Computed values

Crystal	Symmetry	Method	Result
TiNb₂N₃	P3̄m1	optB88-vdW	cell volume V (Z = 1) 62.54 Å³
NpTa₂N₅	Cmcm	DFT-r2SCAN	cell volume V 442.6 Å³; number of atoms in the cell 32
Sc3PbC	Pm-3m	DFT (LDA)	cell volume V 88.49 Å³; number of atoms in the cell 5
Fe₇Pt	I4/mmm	SevenNet-0 (machine-learned potential)	cell volume V 199.3 Å³; number of atoms in the cell 16
SrCaPd₂O₆	Amm2	SevenNet-l3i5+D3(BJ) (machine-learned potential)	cell volume V 238.9 Å³; number of formula units Z 2
CdMgSTe	I4̄m2	DFT-PBEsol	cell volume V 361.9 Å³; number of formula units Z 4
AgBS2O8	P4/ncc	DFT-r2SCAN	cell volume V (Z = 4) 550.1 Å³
Li₂CdZnP₂	R3m	DFT-PBEsol	cell volume V (hexagonal axes) 302.7 Å³; number of atoms in the cell 18
Gd₂Bi₄O₉	I4/m	DFT-r2SCAN	cell volume V 1124 Å³; number of formula units Z 4
K₂FeCl₆	Fm3̄m	DFT-PBE	cell volume V 962.3 Å³; number of formula units Z 4
Y₄ZnTe₃	Pm3̄m	r²SCAN+rVV10	cell volume V 225.4 Å³; number of atoms in the cell 8
TaNbC₂	P6̄m2	DFT-PBEsol	cell volume V (4 atoms) 51.43 Å³